DFT results

Experiment gives PdTe (P63/mmc) a standard entropy of 89.6 J/(mol K) (hexagonal, 298 K). When kotulskite (PdTe) [P6₃/mmc] is calculated with DFT (PBEsol), the entropy at 298.15 K is 87.70 J/(mol K).
We ran DFT (PBEsol) on CsCl-type LiAg [Pm-3m] and found that its mean linear thermal expansion coefficient at 300 K is 31.98 10⁻⁶/K, its mean Grüneisen parameter at 300 K is 1.940, its heat capacity at constant pressure at 300 K is 47.40 J/(mol K) and its entropy at 298.15 K is 67.46 J/(mol K).
When YBiCl₆ [P3̄] is calculated with PET-MAD, harmonic (on a structure that the potential relaxed and DFT didn't), the ratio of the lowest phonon gap's upper edge to its lower (1 if there is no gap) by a learned potential is 1, the zero-point energy by a learned potential is 29.0 meV per atom, the vibrational entropy at 298 K by a learned potential is 294.4 J/(mol K) and the harmonic heat capacity at 298 K by a learned potential is 188.8 J/(mol K).
We ran DFT (PBEsol) on silver subfluoride (Ag₂F) and found that its entropy at 298.15 K is 116.88 J/(mol K).
When Li₂ScTl [Fm3̄m] is calculated with PBEsol, harmonic, at constant volume, the harmonic heat capacity at 298 K by PBEsol is 86.8 J/(mol K).
We ran PBEsol, harmonic on half-Heusler TaIrGe (element: Ge) and found that its ratio of the lowest phonon gap's upper edge to its lower (1 if there is no gap) by PBEsol is 1.06, its zero-point energy by PBEsol is 31.3 meV per atom, its vibrational entropy at 298 K by PBEsol is 97.2 J/(mol K), its mean frequency of Ge's vibrations by PBEsol is 193 cm⁻¹, its mean force constant of Ge by PBEsol is 166 N/m and its root-mean-square displacement of Ge along one axis at 0 K by PBEsol is 0.0363 Å.
When NiCoO2 [R-3m] is calculated with harmonic phonons (r2SCAN+U, with PBE+U's Born charges), the ratio of the lowest phonon gap's upper edge to its lower (1 if there is no gap) by r2SCAN+U is 1, the zero-point energy by r2SCAN+U is 57.9 meV per atom, the vibrational entropy at 298 K by r2SCAN+U is 78.0 J/(mol K) and the harmonic heat capacity at 298 K by r2SCAN+U is 81.6 J/(mol K).
We ran a learned potential, quasi-harmonic to first order, at constant pressure, on a structure that the potential relaxed and DFT didn't on LiCo₂CrO₄ [Cmmm] and found that its heat capacity at constant pressure at 300 K by a learned potential is 160.8 J/(mol K).